First-principles data

MACE-MPA-0 (machine-learned potential) run on Sc2InGaO6 (Cm) finished: volume of the unit cell = 249.5 Å³, number of atoms in the cell = 20, volume per atom = 12.47 Å³
r²SCAN run on SrRhGe3 (strontium rhodium germanide) (I4mm) finished: conventional cell volume (Z = 2) = 201.3 Å³, volume per atom = 20.13 Å³
PBEsol run on Ti4GeC2Bi (P-6m2) finished: unit-cell volume (Z = 1) = 114.3 Å³
PBEsol run on Li8SnO6 (lithium tin oxide) (P63cm) finished: unit cell volume = 296.6 Å³, number of atoms in the cell = 30
PBEsol run on SrLaAg2Ge2 (strontium lanthanum silver germanide) (P-3m1) finished: unit cell volume = 142.9 Å³, number of atoms in the cell = 6
SevenNet-0 (machine-learned potential) run on W3Si4 (I4/mmm) finished: cell volume (14 atoms) = 197.6 Å³
PET-OMat-S (machine-learned potential) run on Pd2PSb2Cl (P21) finished: unit cell volume = 252.7 Å³, number of formula units Z = 2
HISS run on MoRu2Cu intermetallic (P4/mmm) finished: conventional cell volume (4 atoms) = 53.64 Å³, volume per atom = 13.41 Å³
r²SCANh run on Sr3Bi2Al2O3 (P3) finished: volume of the unit cell = 272.1 Å³, number of formula units Z = 1
LDA run on InAlPSb (R3m) finished: unit-cell volume (hexagonal axes) = 321.9 Å³, number of formula units Z = 3
vdW-DF-cx run on L12 CrPt3 (Pm-3m) finished: unit cell volume = 57.93 Å³, number of atoms in the cell = 4, volume per atom = 14.48 Å³
r²SCAN run on LaPd3Ge2 (P63/mmc) finished: cell volume V = 224.9 Å³, number of atoms in the cell = 12
LDA run on Ti2NbVO8 (Pmmm) finished: unit-cell volume (12 atoms) = 124.2 Å³
r²SCAN+rVV10 run on CsC7Bi3 (P-6) finished: unit-cell volume = 513.3 Å³, number of atoms in the cell = 22
r²SCAN run on Hf3MoN6 (R3) finished: volume of the unit cell (hexagonal axes) = 367.5 Å³, number of atoms in the cell = 30, volume per atom = 12.25 Å³
HISS+SOC run on La2C2N4ClF (Pm) finished: cell volume V = 151.9 Å³, number of atoms in the cell = 10